DFT results

compound & space group & functional & result \\
\hline
VPd$_6$Au & P4/mmm & DFT-r2SCAN & mean Bader basin volume (V) 9.8 Å³; mean Bader basin volume (Pd) 15.4 Å³; mean Bader basin volume (Au) 17.5 Å³ \\
AgCu$_2$PS$_4$ & Pmn2$_1$ & DFT-r2SCAN & compliances at 0 K (S11) 14.0 1/TPa; compliances at 0 K (S22) 13.5 1/TPa; compliances at 0 K (S33) 8.91 1/TPa; compliances at 0 K (S12) -6.29 1/TPa; compliances at 0 K (S13) -3.16 1/TPa; compliances at 0 K (S23) -2.06 1/TPa \\